DFT results

formula	symmetry	case	method	remark	result
monoclinic Rb4ZnCdPbSn	Cm	-	GGA-PBEsol	doubtful: the gap is so narrow that the bands may be inverted	CBM effective mass 0.33 m_e
trigonal Al4V2O9	P-3c1	-	r²SCAN+U shifted to the HSE06 gap	-	refractive index at 589 nm (E ⊥ c) 1.92; index of refraction for c-polarized light (589 nm) 1.88
rhombohedral GaCr(BO3)2(01-12) surface	R-3	a half-occupied layer of O termination above a half-occupied layer of B2O2, a half-occupied layer of O and GaCr	r²SCAN+U	-	perpendicular relaxation of the outermost oxygen atoms away from the slab's central plane -1.82 Å
orthorhombic La2ScGa2	Immm	-	r²SCAN	-	computed bandgap 0.00 eV
Y3IrAgAuIn3	P-6	-	r²SCAN	-	400–700 nm absorption cross section per volume of a sphere in water in the small-particle limit 16 μm²/μm³; 700–1350 nm absorption cross section per volume of a sphere in water in the small-particle limit 4.4 μm²/μm³
trigonal HfCu2P2	P-3m1	neutral point defect V(Cu), copper chemical potential at its upper limit	r²SCAN	-	ΔEf 0.27 eV
trigonal Th2N2H	P-3m1	-	r²SCAN	-	ΔHf -1.38 eV per atom
ZnAlAsSe	R3m	O on As's site, in the growth that favours it most	r²SCAN with HSE06 band edges	-	defect formation enthalpy with the Fermi energy at midgap 2.54 eV
orthorhombic Rh5Sn	Cmmm	neutral point defect V(Rh) (site 3 of 3), 36-atom simulation cell	r²SCAN+D3(BJ)-ATM	-	near-Fermi-level density of states (DOS, window half-width ≈ 0.4 eV) 1.127 states/eV per atom
P4/nmm TaMoN(001)/Pbam Ti9Se2(010) interface	-	-	r²SCAN+rVV10	-	work of separation per unit area 2.14 J/m²; shortest nearest-neighbor distance across the interface 2.13 Å; work function difference (TaMoN minus Ti9Se2) -1.35 eV
CaCd2P2	P-3m1	+1% biaxial strain in the (0001) plane	GGA-PBEsol	doubtful	ε(0) 22.8
cubic CoSb3 (cobalt triantimonide)	Im-3	-	r²SCAN+D4	-	elastic constant C33 207 GPa; elastic constant C44 58.3 GPa; elastic constant C66 58.3 GPa
Ge2Si2C	R3m	+1.2% biaxial strain in the (0001) plane	LDA	-	volume per atom 16.5 Å³ per atom
triclinic C18H20CuN2O4	P-1	-	r²SCAN+rVV10	-	magnetization 0.030 T
Ge0.75Si0.25/Sn0.125Si0.875 heterojunction, coherently strained to (001)-oriented Ge0.75Si0.25	-	-	HSE06 with spin–orbit coupling	-	band offset CBM(Si0.875Sn0.125) − CBM(Si0.25Ge0.75) -0.407 eV; computed Eg(Si0.25Ge0.75) 0.925 eV
orthorhombic Cd3SnS2Se2	Cmmm	same cell size and shape as Pb3SnS2Se2	r²SCAN	-	lowest zone-center optical phonon frequency (negative if imaginary) -120.9 1/cm
Pb2UO2(PO4)2	P-1	-	AMSET without the carriers' screening of phonons (r²SCAN's bands fitted to HSE06's, with spin-orbit coupling)	-	POP share of the total electron scattering rate at 900 K (pure crystal) 43 %; ratio of the maximum n-type power factor along the best axis to the worst-axis power factor at the same carrier concentration (AMSET, 900 K) 18.6; maximum n-type power factor along the best axis at 900 K (AMSET) 0.0 μW/(cm K²); σ (AMSET, ne = 10¹⁹ cm⁻³, T = 900 K) 0.00 S/cm; electron mobility at n = 10¹⁹ cm⁻³ and 900 K (AMSET) 0.0 cm2/V·s
Ca4Fe9O17	P1	-	r²SCAN+U	-	ΔHf -2.13 eV per atom
lithium niobate-type zinc metagermanate	-	point defect Sm(Zn), in the growth regime where the defect forms most readily	r²SCAN with HSE06 band edges	-	E_f(q = +1, EF = E_VBM) -1.88 eV; E_f(q = 0, EF = E_VBM) 1.78 eV
MgHgTe2	R3m	Hg and Mg on each other's sites, charge: 0	r²SCAN+rVV10	-	formation energy of a close antisite pair 0.02 eV
zircon-type ZrSiO4	-	Al(Si)–N(O) pair	HSE06	the host may rearrange around Al_Si–N_O(+2)	(3+/2+) triple donor level above the valence band 2.05 eV; (3+/2+) triple donor level below the conduction band 4.40 eV; (2+/−) transition level above the valence band 2.26 eV; (2+/−) transition level below the conduction band 4.19 eV
Ca2NbIr4Ge3	P-4m2	-	r²SCAN	-	ε2^inter(3 eV) 16; ε2^inter(5 eV) 8.9
trigonal K3NaZn2F9	P-3m1	-	r²SCAN	-	total magnetic moment per atom 0.07 μB per atom
monoclinic HgPb2I3Cl	Cm	-	GGA-PBEsol	-	direction-averaged hole mass mh (harmonic mean) 0.916 m_e; isotropic shear modulus μ (Hill approximation) 2.54 GPa; Young's modulus E in the Hill approximation 6.38 GPa; highest Γ-point phonon frequency of the simulation cell 148.3 1/cm; Poisson's ratio (Voigt–Reuss–Hill average) 0.254; longitudinal acoustic velocity (polycrystalline average) 1.184 km/s
orthorhombic Sr5Ga6	Cmmm	-	r²SCAN	-	hyperbolic bandwidth 0.00 eV; mean interband ε″ (800–2500 nm) 19
monoclinic Tl2LaCeS4	P2/m	-	r²SCAN+rVV10	-	hole mass along the b-axis 24 m_e
tetragonal ordered GaSb0.5P0.5	P-4m2	-	GGA-PBEsol	-	lattice thermal conductivity at 300 K, averaged over x, y and z 23.15 W m-1 K-1; κL (⊥ c, 300 K) 24.53 W m-1 K-1; c-axis component of the lattice thermal conductivity tensor at 300 K 20.40 W m-1 K-1; average lattice thermal conductivity of the isotopically pure crystal at 300 K 23.83 W m-1 K-1
monoclinic CsWOBr4	C2	-	HSE06	-	highest W on-site moment magnitude within atom-centered spheres 0.33 μB
orthorhombic TiWCo5RhAl4	Pmmm	-	optPBE-vdW	-	near-Fermi-level density of states (DOS, window half-width ≈ 0.4 eV) 0.687 states/eV per atom; spin polarisation near the Fermi level 3.22 %; maximum spin magnetic moment on a single atom 0.652 μB
rhombohedral AgRu3O12	R3c	-	r²SCAN	-	site-projected magnetic moment of Ag -0.03 μB; site-projected magnetic moment of Ru 0.13 μB
tetragonal Ca5Pd2Ag	I4/mcm	-	r²SCAN	-	400–700 nm absorption cross section per volume of a sphere in water in the small-particle limit 41 μm²/μm³; 700–1350 nm absorption cross section per volume of a sphere in water in the small-particle limit 6.3 μm²/μm³
Ba4YbMn3O12	R-3m	-	r²SCAN+U	-	electronic DOS at the Fermi energy 0.16 per eV per atom